Computed values

Crystal & Space group & Functional & Magnetization M [μB per atom] \\
\hline
cubic HfCo₄Ni & F4̄3m, #216 & r2SCAN & 1.10 \\